Calculated properties

According to r2SCAN, the (001) face of NiCaAs2 (space group Cmcm) has an Ead of H using r²SCAN of 0.046 eV, a CO adsorption energy (r2SCAN) of -1.21 eV and a difference in adsorption energy (H minus CO) at the r2SCAN level of 1.25 eV.